r2SCAN meta-GGA run on YFeGa (C2/m, #12) finished: quadrupole coupling size (Ga) = 35.5 MHz, highest NQR line (Ga) = 18.8 MHz
r²SCAN+rVV10 run on RbInPo2 (I4/mcm) finished: energy above hull = 0.0 meV/atom, cohesive energy = 2.81 eV/atom, density = 6.73 g/cm³, formation energy with spin-orbit coupling = -0.654 eV/atom
r2SCAN meta-GGA run on Zn3V2TeO10 (P21/c, #14) finished: elastic constant (C46) = 0.7 GPa
HSE06+BSE run on rock salt ZnO, uniaxial strain ε = +0.5% along [001] finished: refractive index at 589 nm with excitons = 2.243; vs expt.: unstrained ZnO (P63mc): refractive index 2.01 (average index)
r2SCAN meta-GGA run on AgCu8Se6 (R-3, #148), Cu(i)[0], cell size N_atoms = 30 finished: density of states within about 0.4 eV of the Fermi level = 0.486 states/eV per atom
r²SCAN+rVV10 run on C11H11N5O7 (P-1, #2) finished: electron density of states mass = 8.4 m_e, effective density of conduction states at 300 K = 6.1e+20 per cm³, distance to the next conduction band = 0.09 eV, hole mass = 3.8 m_e, hole density of states mass = 6.4 m_e, effective density of valence states at 300 K = 4e+20 per cm³
r²SCAN+rVV10 run on Cmcm YSi(001) on P63/mmc Ti(0001), fit 4 finished: work of separation = 2.85 J/m², shortest distance across = 2.57 Å, contact potential = -1.45 eV
r²SCAN+rVV10 run on Cs2Er2NpSe6 (C2/m) finished: hole mass (at 3° from a) = 2.3 m_e, hole mass (along b) = 11 m_e, hole mass (at 3° from the normal to the ab plane) = 29 m_e